According to r2SCAN+rVV10, AlKH4P4O14 (P-1, triclinic) (at a temperature of 300 K) has a median speed (heat carriers) of 3.0 km/s.